Calculated properties

- Ca4Rh3H12 (Im-3m): r²SCAN+rVV10 magnetic moment per formula unit 0.00 μB
- Ru$_4$FeGa$_5$ (No. 123): HSE03 (remark: another spin order may be lower) magnetic moment per formula unit 2.84 μB
- KNi$_2$Te$_2$ (No. 139): LDA net magnetic moment 0.00 μB/formula unit
- cesium trichlorocuprate(II) (No. 60): r²SCAN total magnetic moment 0.00 μB/formula unit
- C14 TiZn$_2$: r²SCAN magnetic moment per formula unit 1.38 μB
- Ba$_4$AsSe$_3$ (No. 139): r²SCAN+rVV10 total spin moment 0.00 μB per formula unit
- LaHfPd6 (P4/mmm): r²SCAN magnetic moment 0.00 μB per formula unit
- BiO(NO3) (Aem2): r²SCAN+rVV10 total magnetic moment 0.00 μB per formula unit